{"compound": "Y2Sc3Al2InN8", "space_group": "Pmm2", "method": "DFT-PBE", "volume of the unit cell (16 atoms) [Å³]": 190.1, "volume per atom [Å³]": 11.88}
{"compound": "Mg2Pt6B", "space_group": "Fm-3m", "method": "rSCAN", "volume of the conventional unit cell (36 atoms) [Å³]": 528.4}
{"compound": "Pb4SnSe2Te3", "space_group": "R-3m", "method": "DFT-PBEsol", "unit cell volume (hexagonal axes) [Å³]": 926.2, "number of atoms in the cell": 30}
{"compound": "V5Ge", "space_group": "P4_2/mmc", "method": "r2SCAN+rVV10", "unit-cell volume (Z = 4) [Å³]": 316.8}
{"compound": "SrCoIn2", "space_group": "Cmcm", "method": "DFT-r2SCAN", "volume of the conventional unit cell (16 atoms) [Å³]": 375.4}
{"compound": "Ga4N3P", "space_group": "Cm", "method": "DFT-r2SCAN", "unit cell volume (Z = 2) [Å³]": 214.9}
{"compound": "LiHS", "space_group": "Ama2", "method": "AM05", "cell volume (Z = 4) [Å³]": 193.7}
{"compound": "RhZn13", "space_group": "C2/m", "method": "MACE-MPA-0 (machine-learned potential)", "volume of the unit cell (28 atoms) [Å³]": 416.4}